formula  space group  functional  net magnetic moment [μB per formula unit]
FeF₃  C2/m  r2SCAN+U  0.00
Ag₂₄In₇Si  Pm-3m  r²SCAN  0.00
L10 TaIr  -  r²SCAN  0.00
FeCoNi  Imm2  GGA-PBE  4.83
half-Heusler MgNiSb  F-43m  r2SCAN+rVV10  0.00
NaCuV₂O₆  C2/c  r²SCAN  0.00
PdCr2O6  Pnnm  r²SCAN  0.00
AgHF₂  Pa-3  r²SCAN  0.00